Computed values

When Ga5N2As2Sb (space group R3m) is calculated with r²SCAN, the mass density is 5.649 g cm⁻³, the average nearest-neighbour interatomic distance is 2.178 Å, the a is 3.748 Å, the lattice constant c is 46.98 Å and the avg. 1NN shell distance (Ga site) is 2.272 Å. We ran r²SCAN on Ga₃Ir₄Mg (space group P4/mmm, no. 123) and found that its elastic shear modulus is 110 GPa, its Young modulus is 284 GPa, its Poisson ratio (ν) is 0.29, its mass density is 15 g cm⁻³, its bulk modulus of elasticity is 227 GPa and its universal elastic anisotropy index is 0.01. When zirconium triiodide (space group P6₃/mcm, no. 193) is calculated with r2SCAN+rVV10, the optical reflectivity R at 450 nm is 24 %, the optical reflectivity R at 550 nm is 18 %, the optical reflectivity R at 633 nm is 15 % and the optical reflectivity R at 650 nm is 14 %. When AlGa₄Ba₂ (space group P2₁/m, no. 11) is calculated with r²SCAN, the electric field gradient Vzz at Al is -1.09 ×10²¹ V/m², the ηQ(Al) is 0.18, the abs(CQ) for Al is 3.86 MHz and the highest ν_NQR(Al) is 1.15 MHz. We ran r²SCAN on the inner-shell 1s electrons of O atoms in copper molybdate-III (space group P1̄, no. 2) (reference: IrO2, in space group 136) and found that its binding energy relative to the valence band maximum is 528.65 eV, its core-level binding energy shift is -1.35 eV, its initial-state BE shift is -2.16 eV and its final-state contribution to the CLS is 0.81 eV. We ran r2SCAN+rVV10 on a-Sb₄₈Te₅₂ (remark: a learned potential made the glass) and found that its ρ is 5.862 g cm⁻³, its Young modulus is 21.209 GPa, its average coordination number is 2.748, its mean bond length is 2.902 Å and its formation energy E_f is 0.025 eV per atom. When Nb4Al2CN (space group P-3m1) is calculated with r²SCAN, the imaginary dielectric function ε2 (interband only) at 3 eV is 23 and the imaginary dielectric function ε2 (interband only) at 5 eV is 12. We ran r2SCAN shifted to the HSE06 gap with spin–orbit coupling on CdBi₂O₂Se₂ (space group P4₂/nmc, no. 137) and found that its zero-frequency electronic refractive index is 3.08, its electronic part of the relative permittivity (εel) is 9.48, its index of refraction at 589 nm is 3.75, its Δn(λ → ∞) is 0.239, its birefringence at 589 nm is 0.508 and its direct-transition absorption onset at α = 1 × 10⁴ cm⁻¹ is 1.77 eV. We ran r²SCAN on NiCo₃V₁₂ (space group Pmmm, no. 47) and found that its C44 is 94.6 GPa, its C55 is 94.1 GPa and its C66 is 95.4 GPa. We ran r2SCAN+rVV10 with HSE06 band edges on spinel MgSc₂S₄(110) with an orthorhombic Ru₂Si(010) overlayer (remark: this method failed a lab check: a barrier's change between two metals on one substrate) and found that its electron Schottky barrier is 0.71 eV and its hole Schottky barrier is 1.90 eV. We ran r²SCAN on Zn₃Ni₄V (space group P4/mmm, no. 123) and found that its V 3d partial density of states at the Fermi level per eV per V atom is 1.36, its Ni 3d partial density of states at the Fermi level per eV per Ni atom is 0.47 and its Zn 3d partial density of states at the Fermi level per eV per Zn atom is 0.011. We ran LDA on P_{Si} (site 2 of 3) in Ge₁₃Si₃ (space group Cm, no. 8) (1 of 12 replaced) (remark: doubtful: it includes the strain energy of another functional's geometry) and found that its ΔE_sub is 0.43 eV. When Bi₄Ni₃Hf₃ (space group I4̄3d, no. 220) is calculated with r²SCAN, the mean Hf Bader volume is 15.8 Å³, the mean Ni Bader volume is 15.7 Å³ and the mean Bi Bader volume is 26.1 Å³. We ran the bands' velocities (r2SCAN, with PBEsol's spin-orbit correction) on orthorhombic tungsten monoboride and found that its plasma frequency (r2SCAN, with any SOC correction) is 7.21 eV. When rock-salt indium phosphide (space group Fm3̄m, no. 225) ((110) plane strained biaxially by +0.5%) is calculated with HSE06, the lowest optical phonon frequency at Γ (imaginary shown as negative) is 138.6 cm^-1. We ran r2SCAN+rVV10 on Sr₂Si₂Se₅ (space group P2₁/c, no. 14) and found that its average partial charge on strontium by Bader partitioning is 1.54 e, its average partial charge on silicon by Bader partitioning is 1.65 e and its average partial charge on selenium by Bader partitioning is -1.27 e. When Cs3SO4F (space group P-43m) is calculated with MN12-SX (remark: doubtful), the direction-averaged hole mass mh (harmonic mean) is 3.196 m₀. We ran HSE06 on SrAuP (space group P-6m2) and found that its lowest optical phonon frequency at Γ (imaginary shown as negative) is 100.8 cm^-1. When YScAl (space group P-62m) is calculated with r²SCAN, the saturation magnetisation μ_0M_s is 0.23 T and the DOS spin polarization at EF is 42 %. We ran r2SCAN+rVV10 on Au3Sb2F18 (space group P21/c) and found that its pressure derivative of the band gap is 13.7 meV/GPa, its calculated change in band gap per unit volumetric strain is -0.39 eV, its calculated hydrostatic deformation potential of the lowest direct gap (dE/d ln V) is -0.42 eV and its bulk modulus of elasticity is 28.8 GPa. We ran r2SCAN+rVV10 on amorphous Ta50Ti24La15Nb11 oxide (remark: a learned potential made the glass; this method failed its lab check; its conductivities tend to be low) and found that its Allen–Feldman (AF) thermal conductivity at T = 300 K is 0.736 W m-1 K-1 and its thermal diffusivity κ/(ρc) at 300 K is 0.325 mm²/s. When V₂O₃F (space group Amm2, no. 38) is calculated with r2SCAN+U, the electron effective mass along b is 1.5 m₀ and the electron mass parallel to the c-axis is 14 m₀. When HfCa₂O₄ (space group Pbam, no. 55) is calculated with r²SCAN, the formation energy from the elements is -3.53 eV per atom. When C₃H₂₀N₄O₁₀ (space group Fmm2, no. 42) is calculated with PBEsol+D3(BJ), the calculated band-gap energy is 4.92 eV.